DFT (PBEsol) run on Co4 Ti3 (space group I4/mmm, No. 139) finished: volume per atom = 12.6 A^3/atom
vdW-DF3-opt1 run on ZrWGe (space group Pnma), (100) surface, 14.0 Å film finished: work function φ = 3.46 eV
r2SCAN+U run on Co1 Na3 O8 Pd3 (space group C2/m, No. 12) finished: hole mass along an axis tilted 4° from [101̄] = 2.5 m_0, hole effective mass at 24° from the normal to the ab plane = 8.7 m_0, b-axis hole effective mass = 9.2 m_0
HSE06 hybrid DFT run on Cu1 Te2 Y1 (space group P2/m, No. 10) finished: computed E_g^dir = 1.21 eV
DFT (PBEsol) run on tetragonal SrTiO₃ (space group I4/mcm, No. 140), sheared by +3.6% between the [110] and [001] axes (remark: doubtful: two programs disagree under PBEsol) finished: lowest optical-branch frequency at the BZ center (negative for an imaginary mode) = -92.88 cm^-1
HSE06 hybrid DFT run on F5 Ga1 Mg1 (space group C222₁, No. 20), Sn_{Ga} center finished: (1+/0) thermodynamic transition level above the valence band edge = 6.16 eV, donor ionization energy (1+/0) = 2.18 eV, acceptor ionization energy (0/1-) = 6.32 eV, (0/1-) thermodynamic transition level below the conduction band edge = 2.01 eV
HSE12s run on Ti4 Zn1 (space group I4/mmm, No. 139), Vac_{Ti}⁰ center (next to 12 Ti), 25-atom supercell finished: density of states within about 0.4 eV of the Fermi energy = 0.779 states/eV per atom
r2SCAN+rVV10 run on TaMoN(001)/Ba₃In₂O₆(001) (remark: this method failed a lab check: work of separation) finished: work of separation W_sep = 1.64 J/m^2
r2SCAN meta-GGA run on cubic CuTi₂S₄ finished: unscreened Drude plasma energy = 2.34 eV, solar absorptivity of the opaque material = 63 %, visible light transmittance of a 10 nm film = 37 %, average interband ε₂ between 800 and 2500 nm = 8.9
r2SCAN meta-GGA run on tetragonal PbTiO₃, Pb_Ti + Ti_Pb antisite pair, charge: 0 finished: formation energy of a close antisite pair = 1.80 eV
r2SCAN+rVV10 run on P21/c Pt5Se4(001) on Pm-3m Ca3PN(110) (remark: this method failed a lab check: work of separation) finished: work of separation W_sep = 1.57 J/m^2
r2SCAN meta-GGA run on La1 Ni2 P4 (space group I4/mmm, No. 139) finished: average net Bader charge per La atom = 1.73 e, average net Bader charge per Ni atom = -0.01 e, average net Bader charge per P atom = -0.43 e
r2SCAN meta-GGA run on In1 Zn3 Zr2 (space group Fmmm, No. 69) finished: reflection dip wavelength λ_dip = 400 nm, reflectance at the dip minimum = 38 %
HSE06 hybrid DFT run on Ge1 Si1 Ti2 V2 (space group P4mm, No. 99), Va_{Ti}⁰ center (next to 1 Ge and 4 Si), relative to the pure elements, supercell of 24 atoms (remark: doubtful: it includes the strain energy of another functional's geometry) finished: formation energy E_f = 4.40 eV
r2SCAN+rVV10 run on CoSn(0001)/SrPd₅(0001) finished: work of separation W_sep = 3.93 J/m^2, shortest distance across the interface = 2.72 Å, contact potential = -0.49 eV
r2SCAN meta-GGA run on CsErO2 (space group P63/mmc) (remark: 4f moments left out) finished: magnetic moment = 0.00 μB per atom
r2SCAN meta-GGA run on Eu1 F6 Ti1 (space group Fm3̄m, No. 225) finished: local magnetic moment on Eu = 6.52 μ_B, local magnetic moment on Ti = 0.22 μ_B
r2SCAN meta-GGA run on Ba2 Ir1 Pt1 Sn4 (space group Amm2, No. 38) finished: computed E_g = 0.00 eV
r2SCAN meta-GGA run on Ag1 Pt5 (space group C2/m, No. 12) finished: density = 19.32 g cm⁻³, average nearest-neighbor distance = 2.756 Å, length of lattice vector a = 12.33 Å, lattice parameter b = 2.769 Å, cell length c = 5.585 Å, β (conventional cell) = 102.5 °
HSE06 hybrid DFT run on Si, Te_{Si}–Zn_{Si} complex finished: (1+/0) thermodynamic transition level above the valence band edge = 0.03 eV, donor ionization energy (1+/0) = 1.12 eV
r2SCAN+rVV10 run on amorphous Hf58Ta30Si12 oxide (remark: a learned potential made the glass; this method failed its lab check; its conductivities tend to be low) finished: Allen–Feldman thermal conductivity κ_AF at 300 K = 0.702 W m⁻¹ K⁻¹, heat diffusivity at 300 K = 0.302 mm²/s
HSE06+SOC run on cubic SrCl₂, electrons as charge carriers finished: maximum S²σ/τ at 300 K = 10 ×10¹⁰ W/(m K² s), maximum S²σ/τ at 600 K = 33 ×10¹⁰ W/(m K² s), maximum S²σ/τ at 900 K = 59 ×10¹⁰ W/(m K² s)
r2SCAN meta-GGA run on Ga1 Mn1 S7 Y3 (space group P6₃, No. 173) finished: average electron effective mass = 2.10 m_0
PBEsol+D3(BJ) run on F2 Li1 O4 Sb3 (space group Amm2, No. 38) (remark: doubtful: it includes the strain energy of another functional's geometry) finished: ΔH_f = -1.73 eV per atom